Q: What does r2SCAN meta-GGA give for SrCdH4F8 (space group F222)?
A: The unit cell volume (Z = 4) is 630.3 Å³.

Task: estimate the r2SCAN meta-GGA result for NiPd6Cu (space group P4/mmm).
Answer: volume of the conventional unit cell (Z = 1) 112.7 Å³

Q: What does SG4 give for ScZrSi2Bi2 (space group P4mm)?
A: The conventional cell volume (Z = 1) is 126.5 Å³.

Task: estimate the r2SCAN meta-GGA result for B2NP (space group P3m1).
Answer: conventional cell volume 35.14 Å³ and number of formula units Z 1

Task: estimate the r2SCAN meta-GGA result for Ca4Ni (space group Pm-3m).
Answer: unit cell volume 173.6 Å³ and number of atoms in the cell 5

Q: What does GGA-PBE give for ZrTiSi2 (space group Pmm2)?
A: The unit-cell volume is 65.64 Å³ and the number of formula units Z is 1.

Q: What does r2SCAN meta-GGA give for HoAl3 (space group Pm-3m)?
A: The unit cell volume is 75.08 Å³ and the number of atoms in the cell is 4.

Q: What does r2SCAN meta-GGA give for Ni5Zn2Sb (space group Cmmm)?
A: The unit cell volume (16 atoms) is 196.5 Å³.

Task: estimate the GGA-PBEsol result for GeSiO4 (space group C2221).
Answer: unit cell volume 347.1 Å³ and number of atoms in the cell 24

Task: estimate the GGA-PBEsol result for GaBP2 (space group P-4m2).
Answer: volume of the conventional unit cell (Z = 1) 61.88 Å³

Q: What does r2SCAN meta-GGA give for TiPtAl (space group P-62m)?
A: The conventional cell volume is 144.3 Å³ and the number of atoms in the cell is 9.

Q: What does MACE-MPA-0 (machine-learned potential) give for Cr3Ge (space group P63/mmc)?
A: The unit cell volume is 96.48 Å³, the number of formula units Z is 2 and the volume per atom is 12.06 Å³.

Q: What does GGA-PBEsol give for CaBaS2 (space group R-3m)?
A: The conventional cell volume (hexagonal axes) is 322.4 Å³ and the number of atoms in the cell is 12.

Q: What does r2SCAN+D4 give for Ba4SbBiO (space group I4mm)?
A: The unit-cell volume (Z = 2) is 518.2 Å³.

Q: What does r2SCAN+rVV10 give for hexagonal La2O2S (space group P-3m1)?
A: The volume of the unit cell (5 atoms) is 98.25 Å³.

Task: estimate the PET-OMat-S (machine-learned potential) result for CsKBrI (space group R3m).
Answer: volume of the conventional unit cell (hexagonal axes) 579.9 Å³ and number of atoms in the cell 12